At the r²SCAN level, K2TeSOF4 (Cm) (on the lattice of Rb2TeSOF4) shows an average nearest-neighbor distance of 2.143 Å and an average distance from the K site to its first coordination shell of 3.112 Å.
At the r²SCAN level, rhombohedral Sr$_{2}$KO$_{6}$I (R-3) ((11-20)-plane biaxial strain: +1.5%, cell clamped out of plane) shows a lowest ω$_{opt}$(Γ) (< 0 if imaginary) of 95.81 cm^-1, a mean high-frequency relative permittivity of 3.043 and a long-wavelength index of refraction (isotropic average) of 1.744.